H12N6O4Pt in #12 by r²SCAN+rVV10 (remark: doubtful: the cells may be in different spin or electronic states, so their differences needn't come from the stated change) → unit cell volume (Z = 2) 320.3 Å³